- Mg$_{3}$HfTa$_{6}$O$_{20}$ in P2/c: HSE06 hybrid DFT magnetic moment 0.00 μB per formula unit
- Na$_{2}$LiSbSe$_{3}$ in P2$_{1}$2$_{1}$2$_{1}$: r2SCAN+rVV10 magnetic moment 0.00 μB per formula unit
- Co$_{3}$NiH$_{4}$ in Pm$\bar{3}$m: LDA (VWN) (remark: another spin order may be lower) magnetic moment 3.32 μB per formula unit
- quadruple perovskite AgCu$_{3}$V$_{4}$O$_{12}$: r2SCAN meta-GGA magnetic moment 0.00 μB per formula unit
- K$_{3}$EuSi$_{3}$O$_{8}$(OH)$_{2}$ in Pnma: r2SCAN meta-GGA magnetic moment 6.00 μB per formula unit
- BaRhBiO$_{6}$ in P312: DFT (PBEsol) (remark: another spin order may be lower) magnetic moment 2.00 μB per formula unit
- Ir$_{3}$Si$_{2}$ in P$\bar{3}$m1: r2SCAN meta-GGA magnetic moment 0.00 μB per formula unit
- CrZrHfN3 in I4mm: BLYP (remark: another spin order may be lower) magnetic moment 2.8 μB per formula unit
- gadolinium monoantimonide (GdSb) in I4/mmm: r2SCAN meta-GGA magnetic moment 0.00 μB per formula unit
- cobalt monosulfide (CoS) in R3m: r2SCAN meta-GGA magnetic moment 0.00 μB per formula unit
- Na$_{2}$Mn$_{3}$TaO$_{8}$ in P6$_{3}$mc: PBE+U (remark: another spin order may be lower) magnetic moment 12.00 μB per formula unit
- lead hafnium oxide (PbHfO$_{3}$) in I4/m: r2SCAN meta-GGA magnetic moment 0.00 μB per formula unit